Simulation summary

DFT (PBEsol) gives Ga5NP4 [Imm2] a volume of the conventional unit cell (Z = 2) of 361.3 Å³.

r2SCAN meta-GGA gives Mo₃Ag [Pm-3n, No. 223] a conventional cell volume of 126.3 Å³ and a number of formula units Z of 2.

r2SCAN meta-GGA predicts that Co3GaAl2In [C2/m] has a cell volume of 193.7 Å³ and a number of formula units Z of 2.

DFT (PBEsol) gives MnNi2Co [I4/mmm] a volume of the unit cell of 85.01 Å³, a number of formula units Z of 2 and a volume per atom of 10.63 Å³.

DFT (PBEsol) predicts that CuIn₂Sb₂ [P2₁/c, No. 14] has a conventional cell volume of 235.2 Å³, a number of atoms in the cell of 10 and a volume per atom of 23.52 Å³.

Stillinger-Weber (force field) predicts that Zn₆S₅Se [P3m1, No. 156] has a unit cell volume of 243.9 Å³ and a number of formula units Z of 1.

DFT (PBEsol) gives Y₂ZrScP₂ [Immm, No. 71] a unit cell volume of 240.8 Å³ and a number of atoms in the cell of 12.

r²SCAN+rVV10 predicts that NiAu₂(CN)₈·8H₂O [P-1, No. 2] has a volume of the unit cell of 501.4 Å³, a number of formula units Z of 1 and a volume per atom of 11.66 Å³.

r2SCAN meta-GGA gives GeO₂ (germania) [Pnma, No. 62] a cell volume (Z = 4) of 121.0 Å³.

CHGNet 0.3.0 (machine-learned potential) gives CuFeOSe [P3m1, No. 156] (remark: not the ground state) a volume of the conventional unit cell of 66.00 Å³ and a number of formula units Z of 1.

r2SCAN meta-GGA gives InAlNAs [Pmm2, No. 25] a cell volume V (4 atoms) of 72.94 Å³ and a volume per atom of 18.23 Å³.

r2SCAN meta-GGA gives AgScSnSe₃ [Cmcm, No. 63] a unit cell volume (24 atoms) of 602.6 Å³.

r2SCAN meta-GGA predicts that Ti3AlN [Cmcm] has a volume of the unit cell of 276.4 Å³ and a number of atoms in the cell of 20.

r2SCAN meta-GGA predicts that AgPbBr₃ [Pm, No. 6] has a cell volume of 184.8 Å³ and a number of atoms in the cell of 5.

MACE-MPA-0 (machine-learned potential) predicts that VO₂ (vanadium dioxide) [Pnma, No. 62] (remark: doubtful: it relaxed to a cell whose proportions differ from the given one's by over 8%) has a volume of the conventional unit cell of 199.4 Å³, a number of atoms in the cell of 12 and a volume per atom of 16.62 Å³.

BEEF-vdW gives Rb2CO3 [P21/c] a unit cell volume of 465.4 Å³ and a number of atoms in the cell of 24.

rev-vdW-DF2 predicts that MoPt2Si3 [Pmc21] has a unit cell volume of 178.9 Å³, a number of atoms in the cell of 12 and a volume per atom of 14.91 Å³.

r²SCAN+rVV10 predicts that Al₂Ge₂O₇ [P-31m, No. 162] has a conventional cell volume (11 atoms) of 137.5 Å³.

r²SCAN+U predicts that CsRb2PuI8 [P2/m] has a unit cell volume of 551.5 Å³ and a number of formula units Z of 1.

r2SCAN meta-GGA predicts that Ba₃Hf₂ZrO₉ [Cmmm, No. 65] has a unit cell volume of 440.2 Å³ and a number of atoms in the cell of 30.

PBE+D3(BJ) predicts that Sb₂SeTe₂ [R3m, No. 160] has a volume of the unit cell (hexagonal axes) of 889.7 Å³, a number of atoms in the cell of 30 and a volume per atom of 29.66 Å³.

SevenNet-0 (machine-learned potential) gives MnAlSi [I4mm] a cell volume V (6 atoms) of 73.85 Å³ and a volume per atom of 12.31 Å³.

DFT (PBE) predicts that Pb2CuS3 [P-6] has a unit cell volume of 177.6 Å³ and a number of atoms in the cell of 6.

r2SCAN meta-GGA gives TaNb₅C₆ [C2/m, No. 12] a cell volume V of 269.5 Å³ and a number of atoms in the cell of 24.